formula  method  spin moment at the Cu site [Bohr magnetons]
francisite (BiCu₃O₈Se₂Cl)  B3LYP  0.72